HSEsol run on tetragonal K₂Ag₃InTe₄ [P4₂/mcm, No. 132] finished: formation energy = -0.59 eV/atom
PBEsol run on orthorhombic BaCdC₄ [Fmmm, No. 69] finished: formation energy = -0.18 eV/atom
r2SCAN run on orthorhombic GdPtGe₂ [Immm, No. 71] finished: formation energy = -0.92 eV/atom
HSE06+D3 run on In2AlAsSe3 [P3m1] finished: formation energy = -0.58 eV/atom
r2SCAN run on cubic WAl₁₂ [Im-3, No. 204] finished: formation energy = -0.07 eV/atom
r2SCAN run on TiNiBe [Pnma], no spin finished: formation energy = -0.36 eV/atom
r2SCAN+rVV10 run on orthorhombic RhNbTe₂ [Cmce, No. 64] finished: formation energy = -0.49 eV/atom
r2SCAN run on Be6AsP3 [C2] finished: formation energy = -0.29 eV/atom
r2SCAN run on orthorhombic Ba₂CuSi [Pmmn, No. 59] finished: formation energy = -0.30 eV/atom
r2SCAN run on orthorhombic LiTaNb₂N₄ [Pnnm, No. 58] finished: formation energy = -1.38 eV/atom
PBE0 run on tetragonal CsPb₂F₅ [I-4m2, No. 119] finished: formation energy = -2.45 eV/atom
r2SCAN run on cubic YPd₂Sb [Fm-3m, No. 225] finished: formation energy = -0.89 eV/atom
r2SCAN run on Ti6Nb7Mo3Cu2 [P4mm] finished: formation energy = -0.04 eV/atom
r2SCAN+rVV10 run on rhombohedral Mg₃ZrHg₅ [R3m, No. 160] finished: formation energy = -0.18 eV/atom
r2SCAN run on LaCd2Zn2 [I4/mmm] finished: formation energy = -0.35 eV/atom
PBEsol run on tetragonal AgCa₂YSe₄ [I4/mmm, No. 139] finished: formation energy = -1.60 eV/atom